Zn4Te2SSe (space group Cm) was studied in DFT-PBEsol, where its theoretical lowest direct band-gap energy E_dir equals 0.847 eV.

CaTi3O(PO4)3 (space group P21/m) was studied in r2SCAN+U, where its electron m* (∥ b) equals 1.5 m_e.